First-principles data

crystal  space group  system  method  result
rhombohedral ZrCaN₂  R3̄m  under 4 GPa pressure  GGA-PBEsol  lowest optical phonon at the zone centre (negative if imaginary) 158.9 cm⁻¹
Ga2Al3P3As2  R3m  -  MACE-MPA-0 (machine-learned potential)  lowest optical phonon at the zone centre (negative if imaginary) 50.44 cm⁻¹
tetragonal Ga₅FeSc  P4/mmm  -  PET-OMat-S (machine-learned potential)  lowest optical phonon at the zone centre (negative if imaginary) 90.88 cm⁻¹
hexagonal CuLaSi  P6₃/mmc  uniaxial strain ε = -3% along [112̄0]  r²SCAN  lowest optical phonon at the zone centre (negative if imaginary) 78.79 cm⁻¹
rhombohedral Al₃InSb₂As₂  R3m  -  GGA-PBEsol  lowest optical phonon at the zone centre (negative if imaginary) 37.33 cm⁻¹
TaInO2  R-3m  -  GGA-PBEsol  lowest optical phonon at the zone centre (negative if imaginary) 37.05 cm⁻¹
rhombohedral ZrBi₂SrO₆  R3  under 2 GPa pressure  GGA-PBEsol  lowest optical phonon at the zone centre (negative if imaginary) 85.69 cm⁻¹; mean electronic relative permittivity 5.792; long-wavelength refractive index (mean over directions) 2.407; birefringence (extraordinary less ordinary index) -0.096
trigonal SnIn₂Rh₂  P3̄m1  +3% biaxial (0001) strain at constant perpendicular cell length  GGA-PBEsol  lowest optical phonon at the zone centre (negative if imaginary) 88.91 cm⁻¹
orthorhombic aluminum orthoniobate  Cmmm  -  r²SCAN  lowest optical phonon at the zone centre (negative if imaginary) -62.37 cm⁻¹; mean electronic relative permittivity 4.706; long-wavelength refractive index (mean over directions) 2.169
Zr2Co2FeNi  C2/m  on the lattice of Zr2Co2NiPd  GGA-PBEsol  lowest optical phonon at the zone centre (negative if imaginary) 97.92 cm⁻¹
tetragonal NiCo₂YB  P4/mmm  at the lattice parameters of YRh₂NiB  PET-OMat-S (machine-learned potential)  lowest optical phonon at the zone centre (negative if imaginary) 58.59 cm⁻¹
monoclinic CdGeAsSb  Cc  -  SevenNet-0 (machine-learned potential)  lowest optical phonon at the zone centre (negative if imaginary) 27.06 cm⁻¹
CdCu  P-6m2  -  GGA-PBEsol  lowest optical phonon at the zone centre (negative if imaginary) 101.8 cm⁻¹
antiperovskite SnCa₃O  Pm3̄m  +2.25% biaxial (110) strain at constant perpendicular cell length  optPBE-vdW  lowest optical phonon at the zone centre (negative if imaginary) 96.15 cm⁻¹
FeTe  P63/mmc  on the lattice of PdTe  CHGNet 0.3.0 (machine-learned potential)  lowest optical phonon at the zone centre (negative if imaginary) -104.8 cm⁻¹
tetragonal GaCu₈  I4/mmm  at the lattice parameters of Pd₈Ga  PET-OMat-S (machine-learned potential)  lowest optical phonon at the zone centre (negative if imaginary) 70.38 cm⁻¹